DFT results

SrGa2 (space group P6/mmm) by DFT (r2SCAN) => Tc (μ* = 0.10) 0.26 K, Tc (μ* = 0.16) 0.00 K
Na2CuAs (space group Cmcm) by HSE06 + spin-orbit coupling => a-axis Seebeck coefficient αa (undoped, T = 900 K) -85 μV/K, Seebeck coefficient Sb of the undoped material at 600 K -561 μV/K, Seebeck coefficient Sb of the undoped material at 900 K -442 μV/K, Sc (undoped, 600 K) -616 μV/K, Sc (undoped, 900 K) -406 μV/K
Co3CrSe4 (space group P-43m) by DFT (r2SCAN) => energy offset ΔE to the next same-spin valence band 0.06 eV
Ti4NbGa3 (space group I4/mmm) by DFT-LDA => volume 15.1 Å^3/atom
Hf2PtCu3 (space group P4mm) by DFT (r2SCAN) => plasma frequency 3.51 eV, Fermi-surface rms average of vF 4.99 ×10⁵ m/s, ρ·λ 21.7 ×10⁻¹⁶ Ω m², minimum plasma frequency 2.10 eV, maximum plasma frequency 4.03 eV, electrical resistivity times electron mean free path (ρ·λ) for transport along the best axis 16.2 ×10⁻¹⁶ Ω m²
LaNiSi2 (space group Cmcm), V_Ni^{0} center, nickel chemical potential at its upper limit by DFT (r2SCAN) => ΔEf 2.03 eV
(40-1) SnTe2S6 surface (space group C2/m), outermost layer S, subsurface Te by r2SCAN+rVV10 => perpendicular relaxation of the outermost sulfur atoms away from the slab's central plane -0.01 Å
β-Al2TiO5 (space group Cmcm) by HSE06+BSE => EB of the lowest-lying direct exciton 1.094 eV, first bright exciton energy EX 3.959 eV, refractive index at 589 nm including excitonic effects 2.050 [measured: refractive index = 2.025 (at 589 nm, least principal value)]